Computed values

Ag3 Mg1 Sr2 Zn4 [P-4m2] | DFT (r2SCAN) | field gradient Vzz (Sr): 2.22 ×10²¹ V/m² | field gradient's asymmetry (Sr): 0.45 | quadrupole coupling size (Sr): 16.4 MHz | highest NQR line (Sr): 2.68 MHz | field gradient Vzz (Mg): -0.60 ×10²¹ V/m² | field gradient's asymmetry (Mg): 0.00
Nb3 Ta6 Zn1 [P21/m] | DFT (r2SCAN) | field gradient Vzz (Zn): 0.68 ×10²¹ V/m² | field gradient's asymmetry (Zn): 0.09 | quadrupole coupling size (Zn): 2.00 MHz | highest NQR line (Zn): 0.600 MHz
Ca1 Cr1 O6 Te1 [P-31c] | DFT (r2SCAN) | field gradient Vzz (Ca): 1.57 ×10²¹ V/m² | field gradient's asymmetry (Ca): 0.80 | quadrupole coupling size (Ca): 1.55 MHz | highest NQR line (Ca): 0.309 MHz | field gradient Vzz (Cr): -8.23 ×10²¹ V/m² | field gradient's asymmetry (Cr): 0.06
YCd3P3 [P63/mmc] | DFT (r2SCAN) | field gradient Vzz (Y): 2.82 ×10²¹ V/m² | field gradient's asymmetry (Y): 0.00
Sc3Ag2Zn7 [R-3m] | DFT (r2SCAN) | field gradient Vzz (Ag): -2.65 ×10²¹ V/m² | field gradient's asymmetry (Ag): 0.00
Bi2 Pd1 Sr2 [C2/m] | r2SCAN+rVV10 | field gradient Vzz (Pd): 3.83 ×10²¹ V/m² | field gradient's asymmetry (Pd): 0.62 | quadrupole coupling size (Pd): 61.1 MHz | highest NQR line (Pd): 17.2 MHz
Ba1 Rh1 Sr1 Zn1 [R3m] | r2SCAN+rVV10 | field gradient Vzz (Ba): -6.53 ×10²¹ V/m² | field gradient's asymmetry (Ba): 0.00 | quadrupole coupling size (Ba): 37.2 MHz | highest NQR line (Ba): 18.6 MHz | field gradient Vzz (Sr): -1.30 ×10²¹ V/m² | field gradient's asymmetry (Sr): 0.00
Cu2Pt(NH3)2(CN)6 [P-3m1] | r2SCAN+rVV10 | field gradient Vzz (H): 3.65 ×10²¹ V/m² | field gradient's asymmetry (H): 0.10 | quadrupole coupling size (H): 0.252 MHz | highest NQR line (H): 0.196 MHz